formula	symmetry	method	remark	result
PtGe2	Fm-3m	DFT (r2SCAN)	-	unit cell volume (12 atoms) 217.8 Å³
LaCoNiAs2	I-4m2	DFT (r2SCAN)	doubtful: it relaxed to a cell whose proportions differ from the given one's by over 8%	unit cell volume (10 atoms) 177.1 Å³
RuPtGeSi	P21	PET-OMat-S (machine-learned potential)	-	unit cell volume (8 atoms) 115.1 Å³; volume per atom 14.38 Å³
GaAlN2	Cm	MACE-MPA-0+D3(BJ) (machine-learned potential)	-	unit cell volume 175.0 Å³; number of formula units Z 4; volume per atom 10.94 Å³
WAs	P4/nmm	r2SCAN-L	-	unit cell volume 64.03 Å³; number of atoms in the cell 4
InMoO2	R-3m	r2SCAN+U	-	unit cell volume (hexagonal axes) 349.7 Å³; number of atoms in the cell 24
Zr6Al2P	P-62m	PET-OMat-S (machine-learned potential)	-	unit cell volume (Z = 1) 183.1 Å³; volume per atom 20.35 Å³
Al2BP3	I-4m2	PBEsol+D3(BJ)	-	unit cell volume (Z = 2) 202.9 Å³
MgNi2B2	I4/mmm	DFT (r2SCAN)	-	unit cell volume 97.90 Å³; number of atoms in the cell 10
CdZn2S2Se	I-4m2	DFT (PBEsol)	-	unit cell volume (12 atoms) 264.6 Å³
Sr4Cu4SOSe2F4	I4mm	SevenNet-l3i5 (machine-learned potential)	-	unit cell volume (32 atoms) 550.3 Å³
PbGe2Si5	Pmm2	PET-OMAD-S (machine-learned potential)	-	unit cell volume (8 atoms) 181.4 Å³
PbSnPSb	R3m	RPBE+D3	-	unit cell volume (hexagonal axes) 448.9 Å³; number of formula units Z 3
ZnIn4As4S	R3m	DFT (r2SCAN)	-	unit cell volume (hexagonal axes) 807.2 Å³; number of atoms in the cell 30
ordered TaMoS3.5Se0.5	P3m1	rev-vdW-DF2	-	unit cell volume 226.2 Å³; number of atoms in the cell 12
SbGaNAs	Pmm2	DFT (PBE)	-	unit cell volume (4 atoms) 80.27 Å³; volume per atom 20.07 Å³
Ca2Pd2Ag	C2/c	DFT (r2SCAN)	-	unit cell volume 433.2 Å³; number of atoms in the cell 20; volume per atom 21.66 Å³
La2NiCuSi4	Amm2	MACE-MPA-0 (machine-learned potential)	-	unit cell volume 295.7 Å³; number of atoms in the cell 16
CaMg2MnSe4	Fmmm	hybrid DFT (HSE06)	-	unit cell volume 701.3 Å³; number of formula units Z 4
Al2PAs	R3m	PET-OMat-S (machine-learned potential)	-	unit cell volume (hexagonal axes) 265.9 Å³; number of formula units Z 3
ordered Sn0.25Ge0.25Si0.5O2	C2/m	DFT (r2SCAN)	-	unit cell volume (24 atoms) 220.6 Å³; volume per atom 9.193 Å³
MnCoAl2	I4/mmm	DFT (r2SCAN)	-	unit cell volume 100.3 Å³; number of atoms in the cell 8
C16H11BrO	P1	HSE06+D3	-	unit cell volume (29 atoms) 307.7 Å³; volume per atom 10.61 Å³
B5PSe2S2	P3m1	r2SCAN+rVV10	-	unit cell volume 143.1 Å³; number of formula units Z 1; volume per atom 14.31 Å³
Ti8CrBi2	Immm	DFT (r2SCAN)	-	unit cell volume (Z = 2) 399.3 Å³; volume per atom 18.15 Å³
CsCaDySe3	P21/c	DFT (r2SCAN)	-	unit cell volume (Z = 4) 733.4 Å³; volume per atom 30.56 Å³
CsRbK4Br6	C2/m	PET-OMat-S (machine-learned potential)	-	unit cell volume (Z = 2) 976.5 Å³
V2GaN MAX phase	-	DFT (r2SCAN)	-	unit cell volume 93.28 Å³; number of atoms in the cell 8; volume per atom 11.66 Å³
V2FeSi	Ama2	DFT (r2SCAN)	-	unit cell volume 192.8 Å³; number of formula units Z 4
Fe5Ga2Sb2	P42/m	DFT (r2SCAN)	-	unit cell volume 286.2 Å³; number of formula units Z 2
SnPbSeS	I-4m2	DFT (PBEsol)	-	unit cell volume 418.1 Å³; number of atoms in the cell 16; volume per atom 26.13 Å³
LiSc2NbO6	Pmn21	DFT (r2SCAN)	-	unit cell volume (Z = 2) 232.0 Å³; volume per atom 11.60 Å³